formula  space group  system  method  result
Mn<sub>2</sub>O<sub>13</sub>P<sub>4</sub>  C222<sub>1</sub>  -  r2SCAN+U  crystallographic density D<sub>x</sub> 3.27 g/cm³
K<sub>3</sub>Mg<sub>2</sub>Se<sub>6</sub>U  C2/m  -  r2SCAN+rVV10 shifted to the HSE06 gap  theoretical absorption onset energy minus bandgap 0.25 eV; direct-transition absorption onset at α = 10 × 10⁴ cm⁻¹ 2.77 eV; absorption coefficient at 589 nm from direct transitions 0.00 per μm; η<sub>max</sub> of an ideal 0.5 μm thick solar cell (direct transitions only) 12.0 %
B<sub>2</sub>IrW<sub>2</sub>  Immm  -  r2SCAN+rVV10  total magnetic moment per atom 0.0 Bohr magnetons per atom
C<sub>19</sub>H<sub>15</sub>F<sub>3</sub>N<sub>2</sub>  P-1  -  r2SCAN+rVV10 shifted to the HSE06 gap  refractive index n (λ → ∞) 1.78; high-frequency dielectric constant 3.16; 589 nm refractive index 1.84; Δn(λ → ∞) 0.162; birefringence at 589 nm 0.202; ν<sub>d</sub> 14
B<sub>3</sub>Zr  P-3m1  -  r2SCAN  E<sub>form</sub> -0.7 eV/atom
RbHCl2  I4/mcm  -  LDA  average ε<sub>∞</sub> 2.552; polarization-averaged long-wavelength refractive index 1.597; double refraction (n<sub>e</sub> − n<sub>o</sub>) -0.118
HgNp<sub>3</sub>O<sub>12</sub>Rb<sub>2</sub>  C2/m  -  r2SCAN  μ<sub>0M</sub> 0.036 T
vanadium(III) oxide bromide  Pmmn  -  r2SCAN+U+rVV10  mean force-constant self-term for V 255 N/m; mean force-constant self-term for O 206 N/m; mean force-constant self-term for Br 89 N/m
orthorhombic InAgGeS₃  Cmcm, orthorhombic  -  r2SCAN  V<sub>zz</sub> at the Ag nucleus -17.5 ×10²¹ V/m²; Ag quadrupolar asymmetry parameter η<sub>Q</sub> 0.06; V<sub>zz</sub> at the In nucleus 12.1 ×10²¹ V/m²; In quadrupolar asymmetry parameter η<sub>Q</sub> 0.03; In quadrupolar coupling magnitude 226 MHz; highest nuclear quadrupole resonance frequency of indium 37.7 MHz
K<sub>2</sub>Mn<sub>3</sub>(SO<sub>4</sub>)<sub>3</sub>(OH)<sub>2</sub>·2H<sub>2</sub>O  Cmc2<sub>1</sub>  -  r2SCAN+U  E<sub>form</sub> -1.7 eV/atom
BeS<sub>3</sub>Zn<sub>2</sub>  P3m1  -  AK13  theoretical E<sub>g</sub> 4.3 eV
Ga<sub>2</sub>O<sub>7</sub>Ti<sub>2</sub>  P2<sub>1</sub>/c  holes in the valence band  r2SCAN with spin–orbit coupling  Seebeck coefficient at 300 K and a carrier concentration of 1e+18 cm⁻³ 603 uV/K; Seebeck coefficient at 300 K and a carrier concentration of 1e+19 cm⁻³ 406 uV/K; Seebeck coefficient at 300 K and a carrier concentration of 1e+20 cm⁻³ 217 uV/K; Seebeck coefficient at 300 K and a carrier concentration of 1e+21 cm⁻³ 74 uV/K
AlGaLi<sub>2</sub>Se<sub>4</sub>  I-42m  -  PET-OMAD-S+D3(BJ) (machine-learned potential)  wavenumber of the lowest-lying optical phonon at the Brillouin zone centre (negative if imaginary) 72.32 1/cm
CaRh<sub>4</sub>Sc<sub>3</sub>  R-3m  (0001) face, Rh-terminated, with Sc and Rh beneath and, on the other side, Ca-terminated, with Rh beneath  r2SCAN  mean specific surface energy 1.34 J m⁻²; average isotropic surface stress (positive = tensile) 2.4 N/m
AlMg<sub>30</sub>NiO<sub>32</sub>  P4/mmm  -  r2SCAN+U  ΔE<sub>hull</sub> 42 meV/atom; crystallographic density D<sub>x</sub> 3.71 g/cm³
InAs–In<sub>0.5625</sub>Ga<sub>0.4375</sub>As<sub>0.5</sub>Sb<sub>0.5</sub> heterointerface on InAs(001)  -  -  HSE06 with spin–orbit coupling  conduction band offset ΔE<sub>c</sub> (positive if lower in the first layer) 0.368 eV; valence band offset ΔE<sub>v</sub> (positive if lower in the second layer) -0.368 eV; theoretical E<sub>g</sub>(first layer) 0.300 eV; theoretical E<sub>g</sub>(second layer) 0.300 eV